Computed values

| formula | space group | method | slope of ln(magnetic moment) vs. ln(volume) | bulk modulus [GPa] |
|---|---|---|---|---|
| Ti3Ni2RhGa3 | P-62m | DFT-r2SCAN | -0.91 | 163 |